{"formula": "YInGaAlAs4", "sg": "No. 6", "xc": "PET-OMAD-S (machine-learned potential)", "volume of the unit cell [Å³]": 212.0, "number of formula units Z": 1}
{"formula": "Cd2HfTiO6", "sg": "No. 146", "xc": "MACE-MPA-0 (machine-learned potential)", "volume of the unit cell (hexagonal axes) [Å³]": 395.0, "number of formula units Z": 3}